Computed values

formula; symmetry; functional; result
ZnInF₆; R3̄, rhombohedral; DFT (r2SCAN); "vibrational Helmholtz energy A_vib at 50 K 46 meV per atom; vibrational Helmholtz energy A_vib at 100 K 44 meV per atom; vibrational Helmholtz energy A_vib at 200 K 29 meV per atom; vibrational Helmholtz energy A_vib at 600 K -105 meV per atom; vibrational Helmholtz energy A_vib at 1000 K -310 meV per atom"
ordered MgSe₀.₇₅S₀.₂₅; R3m, rhombohedral; r2SCAN+rVV10; "vibrational Helmholtz energy A_vib at 50 K 38 meV per atom; vibrational Helmholtz energy A_vib at 100 K 34 meV per atom; vibrational Helmholtz energy A_vib at 200 K 17 meV per atom; vibrational Helmholtz energy A_vib at 600 K -134 meV per atom; vibrational Helmholtz energy A_vib at 1000 K -357 meV per atom"
Ni-diopside (CaNiSi₂O₆); -; r2SCAN+U; "vibrational Helmholtz energy A_vib at 50 K 87 meV per atom; vibrational Helmholtz energy A_vib at 100 K 86 meV per atom; vibrational Helmholtz energy A_vib at 200 K 80 meV per atom; vibrational Helmholtz energy A_vib at 298 K 67 meV per atom; vibrational Helmholtz energy A_vib at 600 K -3 meV per atom; vibrational Helmholtz energy A_vib at 1000 K -149 meV per atom"
Pd₂SnO₆; C2/m, monoclinic; r2SCAN+rVV10; "vibrational Helmholtz energy A_vib at 50 K 76 meV per atom; vibrational Helmholtz energy A_vib at 100 K 74 meV per atom; vibrational Helmholtz energy A_vib at 200 K 67 meV per atom; vibrational Helmholtz energy A_vib at 298 K 54 meV per atom; vibrational Helmholtz energy A_vib at 600 K -20 meV per atom; vibrational Helmholtz energy A_vib at 1000 K -174 meV per atom"
Gd(OH)₃; P6₃/m, hexagonal; DFT (r2SCAN); "vibrational Helmholtz energy A_vib at 50 K 161 meV per atom; vibrational Helmholtz energy A_vib at 100 K 160 meV per atom; vibrational Helmholtz energy A_vib at 200 K 153 meV per atom; vibrational Helmholtz energy A_vib at 298 K 140 meV per atom; vibrational Helmholtz energy A_vib at 600 K 69 meV per atom; vibrational Helmholtz energy A_vib at 1000 K -72 meV per atom"
BaP₄Te₂; Pnma, orthorhombic; r2SCAN+rVV10; "vibrational Helmholtz energy A_vib at 50 K 38 meV per atom; vibrational Helmholtz energy A_vib at 100 K 33 meV per atom; vibrational Helmholtz energy A_vib at 200 K 12 meV per atom; vibrational Helmholtz energy A_vib at 298 K -18 meV per atom; vibrational Helmholtz energy A_vib at 600 K -153 meV per atom; vibrational Helmholtz energy A_vib at 1000 K -389 meV per atom"
Bi₂Sb₂Te₃Se₃; R3m, rhombohedral; r2SCAN+rVV10; "vibrational Helmholtz energy A_vib at 50 K 16 meV per atom; vibrational Helmholtz energy A_vib at 100 K 8 meV per atom; vibrational Helmholtz energy A_vib at 200 K -23 meV per atom; vibrational Helmholtz energy A_vib at 298 K -66 meV per atom; vibrational Helmholtz energy A_vib at 600 K -242 meV per atom; vibrational Helmholtz energy A_vib at 1000 K -536 meV per atom"
Tb₄N₂Se₃; C2/m, monoclinic; DFT (r2SCAN); "vibrational Helmholtz energy A_vib at 50 K 38 meV per atom; vibrational Helmholtz energy A_vib at 100 K 34 meV per atom; vibrational Helmholtz energy A_vib at 200 K 14 meV per atom; vibrational Helmholtz energy A_vib at 298 K -15 meV per atom; vibrational Helmholtz energy A_vib at 600 K -146 meV per atom; vibrational Helmholtz energy A_vib at 1000 K -378 meV per atom"
Ba₂ZnGe₂O₇; P4̄2₁m, tetragonal; DFT (r2SCAN); "vibrational Helmholtz energy A_vib at 50 K 61 meV per atom; vibrational Helmholtz energy A_vib at 100 K 59 meV per atom; vibrational Helmholtz energy A_vib at 200 K 46 meV per atom; vibrational Helmholtz energy A_vib at 298 K 25 meV per atom; vibrational Helmholtz energy A_vib at 600 K -75 meV per atom; vibrational Helmholtz energy A_vib at 1000 K -264 meV per atom"
WNiP₂; P6₃/mmc, hexagonal; DFT (r2SCAN); "vibrational Helmholtz energy A_vib at 50 K 48 meV per atom; vibrational Helmholtz energy A_vib at 100 K 46 meV per atom; vibrational Helmholtz energy A_vib at 200 K 34 meV per atom; vibrational Helmholtz energy A_vib at 298 K 14 meV per atom; vibrational Helmholtz energy A_vib at 600 K -90 meV per atom; vibrational Helmholtz energy A_vib at 1000 K -285 meV per atom"
CuPt-ordered Ga₀.₅Al₀.₅As; -; DFT (r2SCAN); "vibrational Helmholtz energy A_vib at 50 K 39 meV per atom; vibrational Helmholtz energy A_vib at 100 K 36 meV per atom; vibrational Helmholtz energy A_vib at 200 K 20 meV per atom; vibrational Helmholtz energy A_vib at 298 K -6 meV per atom; vibrational Helmholtz energy A_vib at 600 K -126 meV per atom; vibrational Helmholtz energy A_vib at 1000 K -345 meV per atom"
MnHfO3; R-3; r2SCAN+U; "vibrational Helmholtz energy A_vib at 50 K 60 meV per atom; vibrational Helmholtz energy A_vib at 100 K 58 meV per atom; vibrational Helmholtz energy A_vib at 200 K 48 meV per atom; vibrational Helmholtz energy A_vib at 298 K 30 meV per atom; vibrational Helmholtz energy A_vib at 600 K -62 meV per atom; vibrational Helmholtz energy A_vib at 1000 K -241 meV per atom"
Co₄SnSe₈; F4̄3m, cubic; DFT (r2SCAN); "vibrational Helmholtz energy A_vib at 50 K 34 meV per atom; vibrational Helmholtz energy A_vib at 100 K 31 meV per atom; vibrational Helmholtz energy A_vib at 200 K 14 meV per atom; vibrational Helmholtz energy A_vib at 298 K -14 meV per atom; vibrational Helmholtz energy A_vib at 600 K -141 meV per atom; vibrational Helmholtz energy A_vib at 1000 K -368 meV per atom"
antiperovskite Nd3InN; Pm-3m; DFT (r2SCAN); "vibrational Helmholtz energy A_vib at 50 K 27 meV per atom; vibrational Helmholtz energy A_vib at 100 K 21 meV per atom; vibrational Helmholtz energy A_vib at 200 K -3 meV per atom; vibrational Helmholtz energy A_vib at 298 K -38 meV per atom; vibrational Helmholtz energy A_vib at 600 K -189 meV per atom; vibrational Helmholtz energy A_vib at 1000 K -449 meV per atom"
InSe; C2/m, monoclinic; r2SCAN+rVV10; "vibrational Helmholtz energy A_vib at 50 K 22 meV per atom; vibrational Helmholtz energy A_vib at 100 K 15 meV per atom; vibrational Helmholtz energy A_vib at 200 K -13 meV per atom; vibrational Helmholtz energy A_vib at 298 K -51 meV per atom; vibrational Helmholtz energy A_vib at 600 K -214 meV per atom; vibrational Helmholtz energy A_vib at 1000 K -489 meV per atom"
Cu₂ZnGeTe₂S₂; Fmm2, orthorhombic; DFT (r2SCAN); "vibrational Helmholtz energy A_vib at 50 K 29 meV per atom; vibrational Helmholtz energy A_vib at 100 K 24 meV per atom; vibrational Helmholtz energy A_vib at 200 K 3 meV per atom; vibrational Helmholtz energy A_vib at 298 K -29 meV per atom; vibrational Helmholtz energy A_vib at 600 K -171 meV per atom; vibrational Helmholtz energy A_vib at 1000 K -418 meV per atom"
Ag₂ZnGeTe₄; I4̄, tetragonal; r2SCAN+rVV10; "vibrational Helmholtz energy A_vib at 50 K 19 meV per atom; vibrational Helmholtz energy A_vib at 100 K 11 meV per atom; vibrational Helmholtz energy A_vib at 200 K -18 meV per atom; vibrational Helmholtz energy A_vib at 298 K -60 meV per atom; vibrational Helmholtz energy A_vib at 600 K -230 meV per atom; vibrational Helmholtz energy A_vib at 1000 K -517 meV per atom"
YCuHfS₄; Imma, orthorhombic; DFT (r2SCAN); "vibrational Helmholtz energy A_vib at 50 K 36 meV per atom; vibrational Helmholtz energy A_vib at 100 K 32 meV per atom; vibrational Helmholtz energy A_vib at 200 K 15 meV per atom; vibrational Helmholtz energy A_vib at 298 K -12 meV per atom; vibrational Helmholtz energy A_vib at 600 K -138 meV per atom; vibrational Helmholtz energy A_vib at 1000 K -364 meV per atom"
Pb₂UO₂(PO₄)₂; P1̄, triclinic; DFT (r2SCAN); "vibrational Helmholtz energy A_vib at 50 K 76 meV per atom; vibrational Helmholtz energy A_vib at 100 K 73 meV per atom; vibrational Helmholtz energy A_vib at 200 K 60 meV per atom; vibrational Helmholtz energy A_vib at 298 K 40 meV per atom; vibrational Helmholtz energy A_vib at 600 K -56 meV per atom; vibrational Helmholtz energy A_vib at 1000 K -236 meV per atom"
β-CsBiS₂; P2₁/c, monoclinic; r2SCAN+rVV10; "vibrational Helmholtz energy A_vib at 50 K 21 meV per atom; vibrational Helmholtz energy A_vib at 100 K 13 meV per atom; vibrational Helmholtz energy A_vib at 200 K -17 meV per atom; vibrational Helmholtz energy A_vib at 298 K -58 meV per atom; vibrational Helmholtz energy A_vib at 600 K -228 meV per atom; vibrational Helmholtz energy A_vib at 1000 K -513 meV per atom"
BaVF6; P-1; r2SCAN+U; "vibrational Helmholtz energy A_vib at 50 K 49 meV per atom; vibrational Helmholtz energy A_vib at 100 K 46 meV per atom; vibrational Helmholtz energy A_vib at 200 K 31 meV per atom; vibrational Helmholtz energy A_vib at 298 K 7 meV per atom; vibrational Helmholtz energy A_vib at 600 K -106 meV per atom; vibrational Helmholtz energy A_vib at 1000 K -313 meV per atom"
Ba₂Co(OH)₆; P2₁/c, monoclinic; r2SCAN+U; "vibrational Helmholtz energy A_vib at 50 K 151 meV per atom; vibrational Helmholtz energy A_vib at 100 K 149 meV per atom; vibrational Helmholtz energy A_vib at 200 K 139 meV per atom; vibrational Helmholtz energy A_vib at 298 K 123 meV per atom; vibrational Helmholtz energy A_vib at 600 K 43 meV per atom; vibrational Helmholtz energy A_vib at 1000 K -111 meV per atom"
Ba₂MoO₃F₄; Cc, monoclinic; DFT (r2SCAN); "vibrational Helmholtz energy A_vib at 50 K 51 meV per atom; vibrational Helmholtz energy A_vib at 100 K 48 meV per atom; vibrational Helmholtz energy A_vib at 200 K 33 meV per atom; vibrational Helmholtz energy A_vib at 298 K 9 meV per atom; vibrational Helmholtz energy A_vib at 600 K -103 meV per atom; vibrational Helmholtz energy A_vib at 1000 K -308 meV per atom"
Ba₂GeTe₂Se₂; P2₁/m, monoclinic; r2SCAN+rVV10; "vibrational Helmholtz energy A_vib at 50 K 19 meV per atom; vibrational Helmholtz energy A_vib at 100 K 11 meV per atom; vibrational Helmholtz energy A_vib at 200 K -19 meV per atom; vibrational Helmholtz energy A_vib at 298 K -61 meV per atom; vibrational Helmholtz energy A_vib at 600 K -233 meV per atom; vibrational Helmholtz energy A_vib at 1000 K -522 meV per atom"